Simulation summary

* Hf2ZrGa3 (Cmmm), +0.75% biaxial strain in the (001) plane: DFT-PBEsol (remark: without LO-TO splitting) highest phonon wavenumber at q = 0 (without LO–TO splitting) 220 cm⁻¹
* Ti4N5 (I4/m): MACE-MPA-0 (machine-learned potential) (remark: without LO-TO splitting) highest phonon wavenumber at q = 0 (without LO–TO splitting) 590 cm⁻¹
* LuRu2P2 (I4/mmm): DFT-PBEsol (remark: without LO-TO splitting) highest phonon wavenumber at q = 0 (without LO–TO splitting) 478 cm⁻¹
* CsK3Cl4 (Cmmm), +1.5% biaxial strain in the (010) plane: DFT-PBEsol (remark: without LO-TO splitting) highest phonon wavenumber at q = 0 (without LO–TO splitting) 154 cm⁻¹